DFT results

Task: estimate the r2SCAN meta-GGA result for MnVCo6Ga4 (C2/m) (remark: doubtful; another spin order may be lower).
Answer: net magnetisation per formula unit 7.04 Bohr magnetons